First-principles data

1. orthorhombic TaAl3Li6F20 in Cmm2: r2SCAN meta-GGA cell volume 623.4 Å³, number of atoms in the cell 60
2. γ-Ni: DFT (PBE) cell volume 43.55 Å³, number of atoms in the cell 4
3. Na9Li3Fe6(PO4)8 in R3: r2SCAN+U cell volume (hexagonal axes) 2250 Å³, number of atoms in the cell 174
4. monoclinic MoPtO4 in P2/c: PET-MAD-S 1.6 (machine-learned potential) cell volume 133.1 Å³, number of formula units Z 2